Computed values

With r2SCAN with HSE06 band edges, we obtain for Sb on the Te site (Sb$_{Te}$) in monoclinic Cu$_{2}$TiTe$_{3}$ (space group C2/m, monoclinic) (Wyck. 4i, x/a = 0.25, y/b = 0, z/c = 0.21) an E(0/−1) - E$_{VBM}$ of 0.01 eV and an E$_{CBM}$ - E(0/−1) of 0.38 eV.
With r2SCAN with HSE06 band edges, we obtain for interstitial H in FeSbSe (space group P21/c) an E(+1/0) - E$_{VBM}$ of 0.90 eV and an E$_{CBM}$ - E(+1/0) of 0.27 eV.
With r2SCAN+rVV10 with HSE06 band edges, we obtain for a H interstitial (H$_{i}$) in tetragonal Mg$_{2}$HgCdSe$_{4}$ (space group I$\bar{4}$2m, tetragonal) an E(+1/−1) - E$_{VBM}$ of 1.72 eV and an E$_{CBM}$ - E(+1/−1) of 0.26 eV.
Calculations on N on the Te site (N$_{Te}$) in monoclinic CuGaTeSe (space group Cc, monoclinic) with r2SCAN+rVV10 with HSE06 band edges yield an E(0/−1) - E$_{VBM}$ of 0.04 eV and an E$_{CBM}$ - E(0/−1) of 1.32 eV.
Calculations on a C vacancy (V$_{C}$) in hexagonal Ba$_{3}$Ir(CN)$_{3}$ (space group P6$_{3}$/m, hexagonal) with DD-RSH-CAM yield an E(+2/+1) - E$_{VBM}$ of 0.25 eV, an E$_{CBM}$ - E(+2/+1) of 1.24 eV, an E(+1/0) - E$_{VBM}$ of 0.45 eV, an E$_{CBM}$ - E(+1/0) of 1.04 eV, an E(0/−1) - E$_{VBM}$ of 0.72 eV and an E$_{CBM}$ - E(0/−1) of 0.77 eV.
Calculations on Mg on the Al site (Mg$_{Al}$) in monoclinic GaAl$_{7}$N$_{8}$ (space group Cm, monoclinic) (on the 2a site, fractional coordinates 0.09, 0, 0.67) with r2SCAN with HSE06 band edges (remark: further charges may be stable) yield an E(0/−1) - E$_{VBM}$ of 1.03 eV and an E$_{CBM}$ - E(0/−1) of 4.20 eV.
With HSE06 hybrid DFT, we obtain for Nb on Zr's site in Zr3TiO8 (space group I-42m) (site 4d at 0 0.5 0.25) (remark: further charges may be stable) an E(+1/0) - E$_{VBM}$ of 3.83 eV and an E$_{CBM}$ - E(+1/0) of 1.30 eV.
With r2SCAN with HSE06 band edges, we obtain for interstitial Zn (Zn$_{i}$) in monoclinic Mg$_{5}$ZnO$_{6}$ (space group C2/m, monoclinic) (remark: further charges may be stable) an E(+2/+1) - E$_{VBM}$ of 3.88 eV, an E$_{CBM}$ - E(+2/+1) of 1.62 eV, an E(+1/0) - E$_{VBM}$ of 4.55 eV and an E$_{CBM}$ - E(+1/0) of 0.95 eV.
Calculations on Ca on Y's site in xenotime YPO4 (space group I41/amd) with r2SCAN with HSE06 band edges (remark: further charges may be stable) yield an E(0/−1) - E$_{VBM}$ of 1.20 eV and an E$_{CBM}$ - E(0/−1) of 6.62 eV.
With DD-RSH-CAM, we obtain for O vacancy in MgCd2ZnO4 (space group Imma) (site 8i at 0.23 0.25 0.49) (remark: further charges may be stable) an E(+2/+1) - E$_{VBM}$ of 2.33 eV, an E$_{CBM}$ - E(+2/+1) of 0.57 eV, an E(+1/0) - E$_{VBM}$ of 2.49 eV and an E$_{CBM}$ - E(+1/0) of 0.41 eV.
With r2SCAN meta-GGA, we obtain for P on the O site (P$_{O}$) in non-crystalline Zr$_{2}$Al$_{2}$O$_{7}$ (site-averaged) (remark: the same calculation in HSE06 failed its lab check; a learned potential made the glass) an E(+1/0) - E$_{VBM}$ of 3.02 eV, an E(0/−1) - E$_{VBM}$ of 2.12 eV and an E(+1/−1) - E$_{VBM}$ of 2.57 eV.
With r2SCAN+rVV10 with HSE06 band edges, we obtain for Cl on the S site (Cl$_{S}$) in trigonal InGeS$_{3}$ (space group P$\bar{3}$1m, trigonal) (remark: further charges may be stable) an E(+1/−1) - E$_{VBM}$ of 1.44 eV and an E$_{CBM}$ - E(+1/−1) of 0.47 eV.